Simulation summary

TaIrPtNi (space group I-4m2, #119) was studied in PBEsol, where its elastic constant C13 equals 230.9 GPa, its elastic constant C33 equals 442.8 GPa, its elastic constant C44 equals 156.8 GPa, its Poisson's ratio (Hill average) equals 0.305, its longitudinal speed of sound in a polycrystal equals 5.062 km/s and its transverse speed of sound in a polycrystal equals 2.682 km/s. Cu2CdI4 (space group P-42m, #111) was studied in PBEsol, where its elastic constant C13 equals 19.03 GPa, its elastic constant C33 equals 30.24 GPa, its elastic constant C44 equals 13.62 GPa, its Poisson's ratio (Hill average) equals 0.309, its longitudinal speed of sound in a polycrystal equals 2.613 km/s and its transverse speed of sound in a polycrystal equals 1.373 km/s. CaMgPH (space group R-3m, #166) was studied in PBEsol, where its elastic constant C13 equals 27.52 GPa, its elastic constant C33 equals 79.11 GPa, its elastic constant C44 equals 43.80 GPa, its Poisson's ratio (Hill average) equals 0.205, its longitudinal speed of sound in a polycrystal equals 6.905 km/s and its transverse speed of sound in a polycrystal equals 4.205 km/s. Within PBEsol, Ti2Cu3Ga (space group R-3m, #166) is found to have an elastic constant C13 of 93.19 GPa, an elastic constant C33 of 258.4 GPa, an elastic constant C44 of 75.46 GPa, a largest spin moment on one atom of 1.035 μB, a Poisson's ratio (Hill average) of 0.276 and a longitudinal speed of sound in a polycrystal of 5.885 km/s. NiAs-type PtSn was studied in LDA, where its elastic constant C13 equals 108.1 GPa, its elastic constant C33 equals 321.7 GPa, its elastic constant C44 equals 72.38 GPa, its Poisson's ratio (Hill average) equals 0.364, its longitudinal speed of sound in a polycrystal equals 4.140 km/s and its transverse speed of sound in a polycrystal equals 1.911 km/s. Within HSE06, Y2CuZn (space group P4/mmm) is found to have an elastic constant C13 of 43.29 GPa, an elastic constant C33 of 105.7 GPa, an elastic constant C44 of 38.60 GPa, a Poisson's ratio (Hill average) of 0.260, a longitudinal speed of sound in a polycrystal of 4.439 km/s and a transverse speed of sound in a polycrystal of 2.530 km/s. Within HSE06, BaAgZn2 (space group R-3m, #166) is found to have an elastic constant C13 of 17.32 GPa, an elastic constant C33 of 51.19 GPa, an elastic constant C44 of 5.87 GPa, a Poisson's ratio (Hill average) of 0.342, a longitudinal speed of sound in a polycrystal of 3.042 km/s and a transverse speed of sound in a polycrystal of 1.491 km/s. Within HSE06, Sr2CdZnO2S2 (space group P3m1, #156) is found to have an elastic constant C13 of 44.18 GPa, an elastic constant C33 of 91.44 GPa, an elastic constant C44 of 30.22 GPa, a Poisson's ratio (Hill average) of 0.300, a longitudinal speed of sound in a polycrystal of 4.787 km/s and a transverse speed of sound in a polycrystal of 2.558 km/s. Within LDA, VNb2 (space group I4/mmm, #139) is found to have an elastic constant C13 of 154.5 GPa, an elastic constant C33 of 269.7 GPa, an elastic constant C44 of 4.64 GPa and a Poisson's ratio (Hill average) of 0.463. MgHgZn2S4 (space group P-4m2, #115) was studied in HISS, where its elastic constant C13 equals 61.45 GPa, its elastic constant C33 equals 95.52 GPa, its elastic constant C44 equals 37.73 GPa, its Poisson's ratio (Hill average) equals 0.333, its longitudinal speed of sound in a polycrystal equals 4.835 km/s and its transverse speed of sound in a polycrystal equals 2.422 km/s. Within PBEsol, Ba2LiO2F (space group R-3m, #166) is found to have an elastic constant C13 of 36.45 GPa, an elastic constant C33 of 64.09 GPa, an elastic constant C44 of 10.23 GPa, a Poisson's ratio (Hill average) of 0.370, a longitudinal speed of sound in a polycrystal of 3.997 km/s and a transverse speed of sound in a polycrystal of 1.815 km/s.